| Formula | Space group | Functional | Remark | Result |
|---|---|---|---|---|
| Sr<sub>2</sub>CuAsN | P2<sub>1</sub>/m, no. 11 | DFT-r2SCAN | - | volume per atom 21.9 Å^3/atom |
| SrPdBi<sub>2</sub> | P4/nmm, no. 129 | r2SCAN+rVV10 | - | CIE L* 81; CIELAB a* -2; colour coordinate b* 32; CIELAB chroma C* 32 |
| Pt<sub>3</sub>Ir<sub>2</sub>Co<sub>5</sub> | P3m1, no. 156 | DFT-PBEsol | - | magnetic moment per atom 0.91 μB per atom |
| Rb<sub>2</sub>GeF<sub>2</sub>Cl<sub>4</sub> | I4/mmm, no. 139 | DFT (LDA) | doubtful | directionally averaged hole effective mass (harmonic mean) 1.359 mₑ |
| LuTaO<sub>4</sub> | P2<sub>1</sub>/c, no. 14 | DFT-r2SCAN | - | formation energy per atom -3.50 eV/atom |
| monolayer TiS3 on PtTe2 | - | r2SCAN+rVV10 with HSE06 band edges | this method failed a lab check: a barrier's change between two contacts, against spectra | n-type SBH 0.295 eV; p-type SBH 0.820 eV |
| RuN<sub>3</sub>O<sub>3</sub>Br | P6<sub>3</sub>mc, no. 186 | rVV10 | without LO-TO splitting | highest optical phonon frequency at Γ 1780 1/cm |
| Zr5TaRu4 | P4/mmm | DFT-r2SCAN | - | reflectance at 450 nm 49 %; reflectance at 550 nm 52 %; reflectance at 633 nm 55 %; reflectance at 650 nm 56 % |